DFT results

Nb6LiCl19 (#51)
functional: r2SCAN+rVV10
energy above the ground-state hull: 0.0 meV/atom
E_coh per atom: 4.28 eV per atom
volumetric mass density: 3.38 g/cm^3

NaNiPaSe3 (Cmcm)
functional: r²SCAN
electron effective mass me* along the a direction: 5.9 m_0

GaPt3O8 (#166)
functional: r2SCAN+rVV10
per-atom electron population of the occupied Pt(5d) states: 7.5
occupied Pt 5d band center relative to the Fermi level: -3.77 eV
per-atom electron population of the occupied Ga(4s) states: 0.6
occupied Ga 4s band center relative to the Fermi level: -5.41 eV
per-atom electron population of the occupied Ga(4p) states: 0.6
occupied Ga 4p band center relative to the Fermi level: -4.55 eV

AlZn6CuBa2 (#166)
functional: r²SCAN
ħω_p: 3.12 eV
square root of the mean-square Fermi velocity: 4.18 ×10⁵ m/s
electrical resistivity times electron MFP: 22.2 ×10⁻¹⁶ Ω m²
minimum plasma energy ħω_p: 2.94 eV
ωp,max: 3.20 eV
ρλ along the most favorable axis: 21.9 ×10⁻¹⁶ Ω m²

PuKRb2Br6 (#14)
functional: r2SCAN+rVV10
cell volume per atom: 37 Å^3/atom

YPt2B (P6222)
functional: r²SCAN
ρa(300 K): 100 μΩ-cm
ρc(300 K): 41 μΩ-cm

Sn2MgCa2Li2Te6 (#166), H in an interstitial position
functional: the study of a defect in DD-RSH-CAM (with r2SCAN's lattice and size correction)
donor ionisation energy EC − ED calculated with DD-RSH-CAM: 1.02 eV
defect acceptor level above the VBM (DD-RSH-CAM): 0.34 eV
DD-RSH-CAM energy separation between the deepest defect level and the nearer of the VBM and CBM: 0.34 eV
DD-RSH-CAM formation energy of H_i⁺ at the VBM referenced to H2 gas: 1.55 eV

LaSnSb2 (C2221)
functional: r2SCAN+rVV10
Fermi-level DOS projected onto La 5d orbitals (per eV per La atom): 0.43
Fermi-level DOS projected onto La 4f orbitals (per eV per La atom): 0.12
Fermi-level DOS projected onto Sn 5s orbitals (per eV per Sn atom): 0.21
Fermi-level DOS projected onto Sn 5p orbitals (per eV per Sn atom): 0.49
Fermi-level DOS projected onto Sb 5s orbitals (per eV per Sb atom): 0.027
Fermi-level DOS projected onto Sb 5p orbitals (per eV per Sb atom): 0.37

Fe6Pd12Cu (R-3)
functional: r²SCAN
formation energy from the elements: -0.1 eV per atom

Cr4Sc2Si5 (#72), neutral Sc vacancy, in the scandium-rich limit
functional: r²SCAN
E_form: 2.7 eV

Ir3Ti2La (#123)
functional: GGA-PBEsol
remark: doubtful
near-Fermi-level density of states (DOS, window half-width ≈ 0.2 eV): 0.397 states/eV per atom

interfacial C occupying the N site at the Pt(311)/GaN(10-10) contact, 2.02 × 10¹⁴ atoms per square centimeter
functional: r²SCAN
remark: an idealized interface; this method failed its lab check on Si and Ge
segregation energy E_seg from the GaN interior: -1.60 eV
ΔSBH for electrons (doped − undoped): 0.12 eV

PbAlO3 (#162), in the AlGeO3 lattice
functional: r²SCAN
avg. NN distance rNN: 1.852 Å
⟨dNN⟩ (Pb site, 3-fold coordination): 1.996 Å

SrBeSbH (P3m1)
functional: HSE06
cell volume per atom: 19 Å^3/atom

niobium arsenide (103)/rhombohedral lanthanum aluminate (11-20) contact
functional: r2SCAN+rVV10 with HSE06 band edges
remark: this method failed a lab check: a barrier's change between two metals on one substrate
n-type barrier height: 1.70 eV
p-type barrier height: 3.54 eV

TlAgTe (#187)
functional: HSE06
remark: doubtful: it includes the strain energy of another functional's geometry
ΔE relative to Pnma: 17.28 meV/atom

hexagonal La2O3, substitutional Si on the La site next to substitutional Sr on the La site
functional: r²SCAN
E(0/+) - E_VBM: 0.10 eV
E(2−/0) - E_VBM: 4.11 eV

PaCuNaSe3 (#63)
functional: r2SCAN shifted to the HSE06 gap
long-wavelength refractive index: 2.44
electronic part of the relative permittivity (εel): 5.95
refractive index n (λ = 589 nm): 2.64
birefringence in the long-wavelength limit: 0.208
birefringence (λ = 589 nm): 0.323
direct optical absorption onset E_onset at 1 μm⁻¹: 2.30 eV

Al14Ni (#136)
functional: r²SCAN
resistivity–mean free path product along the worst axis: 11.1 ×10⁻¹⁶ Ω m²

SnZrO4 (#15)
functional: r²SCAN
ΔE relative to I-4m2: -18.00 meV/atom

Ni3Cs2S4 (#69), temperature: 600 K
functional: r²SCAN
median group velocity of heat-carrying phonons along the direction of lowest thermal conductivity: 0.76 km s⁻¹
median τ of heat-carrying phonons along the direction of lowest κ: 3.9 ps

melt-quenched amorphous Ti11.9Nb11.3Ge8.2O68.6
functional: r2SCAN+rVV10
remark: a learned potential made the glass
gravimetric density: 4.092 g/cm^3
Young's modulus of elasticity: 75.507 GPa
mean number of nearest neighbours around a cation: 5.158
average distance between bonded atoms: 1.894 Å
energy of formation ΔEf: -2.709 eV per atom

Pb2B2O5 (P1), electrons
functional: r2SCAN with spin–orbit coupling
thermopower S with 1e+18 carriers/cm³ at 300 K: -549 uV/K
thermopower S with 1e+19 carriers/cm³ at 300 K: -352 uV/K
thermopower S with 1e+20 carriers/cm³ at 300 K: -168 uV/K
thermopower S with 1e+21 carriers/cm³ at 300 K: -46 uV/K

Y3P2Te (#194)
functional: r2SCAN+rVV10
electronic density of states at the Fermi level N(EF): 0.23 per eV per atom